Computed values

1. TiNbSiGe in Pmm2: AM05 (remark: doubtful) volume of the conventional unit cell 61.38 Å³, number of atoms in the cell 4, volume per atom 15.34 Å³